DFT results

1. tetragonal Fe2CoSi (P4mm): DFT (r2SCAN) resistivity times mean free path along worst axis 272 ×10⁻¹⁶ Ω m²
2. orthorhombic Sc7SbS5 (Cmcm): DFT (r2SCAN) field gradient Vzz (Sb) -11.0 ×10²¹ V/m², field gradient's asymmetry (Sb) 0.71, quadrupole coupling size (Sb) 145 MHz, highest NQR line (Sb) 40.2 MHz
3. Sc3AlO (Cmcm): DFT (r2SCAN) shear modulus 74.8 GPa, Young's modulus 181 GPa, Poisson ratio 0.21, density 3.45 g/cm³, hydrostatic bulk modulus 103 GPa, universal anisotropy index 0.11
4. glassy Hf31.1La2.7O66.2: DFT (r2SCAN) (remark: a learned potential made the glass) static dielectric constant 19.897